VRh$_{2}$Al$_{3}$ in P4/mmm was studied in r2SCAN meta-GGA, where its magnetization M equals 0.00 Bohr magnetons per atom.